DFT results

## orthorhombic ZnBe2S3 in No. 44
r2SCAN+rVV10 results
magnetic moment: 0.00 μB per formula unit

## CdCl2-type nickel iodide in No. 166
PBE+D3 results
remark: in its own antiferromagnetic order
net moment per formula unit: 0.00 μB